InV(PO<sub>4</sub>)<sub>2</sub> in #12 by r²SCAN+U -> vibrational entropy (50 K) 8 J/(mol K), vibrational entropy (100 K) 38 J/(mol K), vibrational entropy (200 K) 113 J/(mol K), vibrational entropy (298 K) 181 J/(mol K), vibrational entropy (600 K) 341 J/(mol K), vibrational entropy (1000 K) 480 J/(mol K)